First-principles data

Crystal & Symmetry & Method & Result \\
\hline
PdRu6 & C2/m & GFN1-xTB (tight binding) & cell volume (Z = 2) 201.9 Å³; volume per atom 14.42 Å³ \\
W2MoZrN2 & No. 38 & r²SCAN & cell volume (Z = 2) 158.4 Å³; volume per atom 13.20 Å³ \\
Os3Tb2Si5 & No. 128 & r²SCAN & unit cell volume 650.0 Å³; number of formula units Z 4; volume per atom 16.25 Å³ \\
La2CCl2 & P-3m1 & GGA-PBE & cell volume V 145.2 Å³; number of atoms in the cell 5 \\